Simulation summary

With rev-vdW-DF2, we obtain for NbPt₂SSe₅ (P3m1, no. 156) a unit cell volume (Z = 1) of 191.2 Å³ and a volume per atom of 21.25 Å³.
Calculations on Sr₂Ca₂Bi₂O (I4/mmm, no. 139) with r2SCAN yield a unit cell volume (14 atoms) of 402.2 Å³.
Calculations on Li₄SrN₂ (I4₁/amd, no. 141) with PBEsol yield a volume of the unit cell (28 atoms) of 381.7 Å³.
With PET-MAD-S 1.6 (machine-learned potential), we obtain for CuAu-I Ga₀.₅Al₀.₅As a unit cell volume (4 atoms) of 91.52 Å³.
Calculations on Mg7SiN6 (Ibam) with PET-OMAD-S (machine-learned potential) yield a volume of the conventional unit cell (56 atoms) of 636.3 Å³ and a volume per atom of 11.36 Å³.
Calculations on sodium arsenide (P6₃/mmc, no. 194) with PET-OMAD-S (machine-learned potential) yield a cell volume V (Z = 2) of 199.0 Å³ and a volume per atom of 24.87 Å³.
With rev-vdW-DF2, we obtain for WMoSe₄ (P-6m2, no. 187) a cell volume V of 123.3 Å³ and a number of formula units Z of 1.
Calculations on TlMgBr₃ (Pnma, no. 62) with HSEsol yield a unit cell volume (Z = 4) of 564.2 Å³ and a volume per atom of 28.21 Å³.
With PBEsol, we obtain for Y₄Au₃Cd (P4/mmm, no. 123) a cell volume V (Z = 1) of 184.4 Å³ and a volume per atom of 23.05 Å³.
Calculations on MnMo₂O₇ (R-3, no. 148) with r2SCAN yield a unit-cell volume (hexagonal axes) of 577.2 Å³ and a number of formula units Z of 3.
With r2SCAN+U+rVV10, we obtain for FeScSb2O6 (R3) a unit cell volume (hexagonal axes, Z = 3) of 465.0 Å³.
With r2SCAN+rVV10, we obtain for Mg3HgTe8 (R-3) a unit-cell volume (hexagonal axes, 36 atoms) of 1067 Å³.
With rev-vdW-DF2, we obtain for hcp ruthenium a volume of the unit cell (2 atoms) of 27.44 Å³.
With MS2, we obtain for beryllium telluride (F-43m, no. 216) a unit cell volume (Z = 4) of 177.8 Å³.
Calculations on TaHf₂N₃ (P-6m2, no. 187) with PBEsol yield a unit-cell volume (Z = 1) of 67.82 Å³.
With r2SCAN, we obtain for Nb₇C₂ (C2/m, no. 12) a cell volume (Z = 4) of 560.5 Å³.
Calculations on RbMg₂As₂H (I4mm, no. 107) with r2SCAN yield a cell volume V (12 atoms) of 289.8 Å³.
Calculations on RhIrPt₂ (Pmm2, no. 25) with r2SCAN yield a unit cell volume (Z = 1) of 58.44 Å³.
With LDA, we obtain for L12 TiRh₃ a unit cell volume of 53.73 Å³, a number of formula units Z of 1 and a volume per atom of 13.43 Å³.
With PBEsol, we obtain for B6P2AsSb3 (P3m1) a unit cell volume of 179.8 Å³ and a number of atoms in the cell of 12.
With r2SCAN+U, we obtain for Gd₂Ge₂WSiO₁₂ (P312, no. 149) a volume of the unit cell (18 atoms) of 212.0 Å³.
With LDA, we obtain for BiNbO4 (Cmc21) a unit cell volume of 315.8 Å³ and a number of atoms in the cell of 24.
With MACE-MPA-0+D3(BJ) (machine-learned potential), we obtain for In3As2Sb (Pm) a volume of the conventional unit cell (12 atoms) of 367.5 Å³.
With r2SCAN, we obtain for Ta₃CoBi (P2₁/m, no. 11) a volume of the unit cell (Z = 2) of 184.9 Å³.
With PBEsol, we obtain for La₂AgCu (Pmn2₁, no. 31) a volume of the unit cell of 204.2 Å³ and a number of formula units Z of 2.
With LDA, we obtain for AsSb₃ (Cm, no. 8) a volume of the conventional unit cell (8 atoms) of 220.3 Å³.
With optB86b-vdW, we obtain for strontium zinc oxide (P3₁21, no. 152) a volume of the conventional unit cell of 184.1 Å³ and a number of formula units Z of 3.
Calculations on ordered In₀.₅Ga₀.₅Te (R3m, no. 160) with PBE+D4 yield a unit-cell volume (hexagonal axes) of 386.0 Å³, a number of atoms in the cell of 12 and a volume per atom of 32.17 Å³.
Calculations on Sr₁₆Mn₇Mo₈AsO₄₈ (P1, no. 1) with r2SCAN+U yield a conventional cell volume (Z = 2) of 2077 Å³.
With AM05, we obtain for Li₂Cd₅ (P4/mbm, no. 127) a cell volume of 267.6 Å³, a number of formula units Z of 2 and a volume per atom of 19.11 Å³.
Calculations on Co₃Ga (Fm-3m, no. 225) with OFR2 yield a cell volume (Z = 4) of 176.5 Å³ and a volume per atom of 11.03 Å³.
With r2SCAN+U, we obtain for KFe₅Si₂O₁₂ (C2, no. 5) a unit cell volume of 514.4 Å³ and a number of formula units Z of 2.